{"compound": "BaSiN₂", "space_group": "Cmce", "method": "SevenNet-0 (machine-learned potential)", "unit cell volume (32 atoms) [Å³]": 507.1}
{"compound": "In2O", "space_group": "Pn-3m", "method": "PET-OMat-S (machine-learned potential)", "unit cell volume (Z = 2) [Å³]": 136.8, "volume per atom [Å³]": 22.79}
{"compound": "In2AlSe4", "space_group": "I-4", "method": "PET-MAD-S 1.6 (machine-learned potential)", "unit cell volume [Å³]": 408.5, "number of atoms in the cell": 14}
{"compound": "K₂RbOI", "space_group": "P4/mmm", "method": "r²SCAN+rVV10", "volume of the conventional unit cell (5 atoms) [Å³]": 153.1}